First-principles data

At the PET-OMat-S (machine-learned potential) level, Zn2GaLa2Ge in P-6m2 shows an atomic volume of 23.8 Å³/atom.
At the DFT-r2SCAN level, a V_Fe (q = 0) center in Fe3P in I-4 (Wyckoff site 8g, x = 0.01, y = 0.14, z = 0.25, iron-rich environment) shows a formation energy E_f of 0.84 eV.